Simulation summary

Fe2Pt2Pd5 [C2/m], no spin by DFT-PBEsol -> mean density of states in a window of roughly ±0.4 eV centred on E_F 1.867 states/eV per atom, total energy with respect to the ferromagnetically initialised solution 978.8 meV per Fe atom
Co8GaIn5Ru2 [I4/mmm] by DFT-PBEsol -> mean density of states in a window of roughly ±0.4 eV centred on E_F 0.950 states/eV per atom, spin polarisation near the Fermi level -24.68 %, largest local spin magnetic moment μ_spin 1.354 μB
Cu2HfP2SiSnZr [Pmm2], 1/1 superlattice by DFT (r2SCAN) -> mean density of states in a window of roughly ±0.4 eV centred on E_F 0.167 states/eV per atom
Nb2S7SeW2 [P3m1], strained +3.6% in shear between [1-100] and [0001] by GFN1-xTB (tight binding) -> mean density of states in a window of roughly ±0.4 eV centred on E_F 0.550 states/eV per atom
Ni2Si3V [P-4m2] by DFT-PBEsol -> mean density of states in a window of roughly ±0.4 eV centred on E_F 0.654 states/eV per atom
AuBaSn [Pnma] by HISS -> mean density of states in a window of roughly ±0.4 eV centred on E_F 0.498 states/eV per atom
Ge3Nb3Ti2 [P6_3/mcm], molybdenum-for-titanium substitution, 1/8 substitution by DFT-PBEsol -> mean density of states in a window of roughly ±0.4 eV centred on E_F 0.858 states/eV per atom
Ti3WAl2 [P4/mmm] by WC -> mean density of states in a window of roughly ±0.4 eV centred on E_F 0.748 states/eV per atom
ZrIr5P [P4/mmm], Na substituting for Zr, 1 in 4 by hybrid DFT (HSE06) -> mean density of states in a window of roughly ±0.4 eV centred on E_F 0.405 states/eV per atom
WInO4 [P21/c] by DFT (r2SCAN) -> mean density of states in a window of roughly ±0.4 eV centred on E_F 0.400 states/eV per atom
TlSe-type GaInSe2 [I4/mcm], P4/ncc before relaxation by DFT (r2SCAN) -> mean density of states in a window of roughly ±0.4 eV centred on E_F 0.124 states/eV per atom, ΔE (vs. I4/mcm phase) -45.85 meV/atom
SrMg4AgZn2 [R-3m], Cd substituting for Ag, 1 in 4 by hybrid DFT (HSE06) -> mean density of states in a window of roughly ±0.4 eV centred on E_F 0.359 states/eV per atom
ZnGa2S4 [Cm] by rev-vdW-DF2 -> mean density of states in a window of roughly ±0.4 eV centred on E_F 0.102 states/eV per atom
PtNi3Al4 [I4/mmm], Cd substituting for Al, 1 in 16 by DFT (r2SCAN) -> mean density of states in a window of roughly ±0.4 eV centred on E_F 0.437 states/eV per atom
Ge6Nb2Ta [C222], bismuth-for-germanium substitution (next to 5 Ge, 2 Nb and 3 Ta), with 4.17% bismuth by DFT (LDA) -> mean density of states in a window of roughly ±0.4 eV centred on E_F 0.357 states/eV per atom
Ag2Co2CuRh [C2/m] by HSEsol -> mean density of states in a window of roughly ±0.4 eV centred on E_F 0.317 states/eV per atom, spin polarisation near the Fermi level -24.89 %, largest local spin magnetic moment μ_spin 2.288 μB
Ga2Hf5Sb [Fmmm], neutral native hafnium interstitial, supercell size: 32 atoms by DFT (r2SCAN) -> mean density of states in a window of roughly ±0.4 eV centred on E_F 0.778 states/eV per atom
Al4Ca2Pd5Pt [Cmmm] by DFT (LDA) (remark: doubtful) -> mean density of states in a window of roughly ±0.4 eV centred on E_F 0.266 states/eV per atom
Y3Mn4Sn4 [Immm] by hybrid DFT (HSE06) -> mean density of states in a window of roughly ±0.4 eV centred on E_F 0.417 states/eV per atom, spin polarisation near the Fermi level -57.21 %, largest local spin magnetic moment μ_spin 4.278 μB
LaMgSn [P6_3/mmc], neutral lanthanum vacancy defect (site 1 of 2), supercell size: 36 atoms by DFT (r2SCAN) -> mean density of states in a window of roughly ±0.4 eV centred on E_F 0.542 states/eV per atom
S5Se2Sn4Te [P3m1], -2.25% strain along the [11-20] axis, no transverse cell relaxation by HSE06+D3(BJ) -> mean density of states in a window of roughly ±0.4 eV centred on E_F 0.101 states/eV per atom
Hf5N4 [R-3m] by HSE03 -> mean density of states in a window of roughly ±0.4 eV centred on E_F 0.376 states/eV per atom
MoP2 [Cmc2_1], rhodium-for-molybdenum substitution, 1/12 substitution by r2SCAN+SOC (remark: doubtful: the average over energy may be far from the value at the Fermi level itself, and can even change the other way) -> mean density of states in a window of roughly ±0.4 eV centred on E_F 0.179 states/eV per atom
AlCaMg [C2/m] by hybrid DFT (HSE06) -> mean density of states in a window of roughly ±0.4 eV centred on E_F 0.445 states/eV per atom
Ag2Au2Ti7Zr [I4mm] by DFT-PBEsol -> mean density of states in a window of roughly ±0.4 eV centred on E_F 0.764 states/eV per atom
FeSc3Si3 [C2/m], hafnium-for-scandium substitution (10-fold site), 1/18 substitution by OFR2 -> mean density of states in a window of roughly ±0.4 eV centred on E_F 0.618 states/eV per atom
Co2Cu3NiSn6 [R-3], under 8 GPa pressure by r2SCAN+SOC -> mean density of states in a window of roughly ±0.4 eV centred on E_F 0.487 states/eV per atom
As2Au2C4TaZr7 [Cm], large pair separation by LAK -> mean density of states in a window of roughly ±0.4 eV centred on E_F 0.478 states/eV per atom
Ga3Ge2PbSr3Zn6 [Fmm2] by DFT (LDA) -> mean density of states in a window of roughly ±0.4 eV centred on E_F 0.264 states/eV per atom
CGaZr2 [C2/m] by LAK -> mean density of states in a window of roughly ±0.4 eV centred on E_F 0.327 states/eV per atom
Ag2Si4Y3 [C2/m], neutral yttrium vacancy defect (site 1 of 2), supercell size: 27 atoms by hybrid DFT (HSE06) -> mean density of states in a window of roughly ±0.4 eV centred on E_F 0.284 states/eV per atom
UCo2Ni2In [Pm] by v2-sregTM -> mean density of states in a window of roughly ±0.4 eV centred on E_F 1.142 states/eV per atom